Calculated properties

Compound, Symmetry, System, Functional, Remark, Result
rhombohedral LuCuO2 (lutetium copper oxide), R-3m, -, "r2SCAN, quasi-harmonic to first order", -, r²SCAN orientation-averaged coefficient of linear thermal expansion at 300 K 2.0 10⁻⁶/K; r²SCAN mean coefficient of linear thermal expansion (CLTE) between 300 and 1000 K 3.1 10⁻⁶/K; r2SCAN Grüneisen parameter γ at 300 K 0.33; r2SCAN thermal pressure coefficient at 300 K 0.77 MPa/K; axial thermal expansivity along a at T = 300 K from r²SCAN 3.6 10⁻⁶/K; coefficient of thermal expansion α_b in the b direction at 300 K calculated with r2SCAN 3.6 10⁻⁶/K
tetragonal BaSrMg2Si2 (barium strontium magnesium silicide), P4mm, T = 300 K, r²SCAN, "metallic, and in good metals electrons carry most of the heat; the lattice part leaves out scattering by electrons, so may be too high", phononic part of the thermal conductivity for heat flow along the crystallographic a axis 4.2 W/(m K); b-direction phonon thermal conductivity k_ph 4.2 W/(m K); κ_ph ∥ c 2.4 W/(m K)
rhombohedral Sc8O3N5, R-3m, -, r²SCAN, -, spectral position of the reflectivity minimum 500 nm; reflectance at the dip minimum 2 %
MgHfN2, R-3m, at 300 K, r²SCAN, -, heat-carrier mean free path (median) 43 nm; median phonon group velocity (heat-carrying modes) 3.8 km/s; median τ of heat-carrying phonons 11 ps